Calculations on K3Li2Ba3Al4O2(BO3)6F (space group No. 190) with DFT (r2SCAN) yield a mean Bader charge (F) of -0.89 e.

With DFT (r2SCAN), we obtain for Sc4Ni5Zn (space group No. 123) a mean Bader charge (Sc) of 1.48 e, a mean Bader charge (Ni) of -1.21 e and a mean Bader charge (Zn) of 0.09 e.